First-principles data

crystal & space group & functional & spin magnetisation [T] \\
\hline
FeNi$_{4}$Cu$_{2}$ & No. 12 & r2SCAN with spin–orbit coupling & 0.81 \\